La2Ni2Au intermetallic [Cmmm]
functional: phonons alone in r2SCAN, at 300 K
r2SCAN electron mean free path at 300 K: 4.1 nm